Computed values

With r²SCAN, harmonic, at constant volume, we obtain for Tb3Ge2ReO12 [C2/c] (element: Ge) a harmonic heat capacity at 298 K by r2SCAN of 331 J/(mol K). Calculations on Hf2ZrGeO8 [I-42m] with r²SCAN, harmonic, at constant volume yield a harmonic heat capacity at 298 K by r2SCAN of 220 J/(mol K).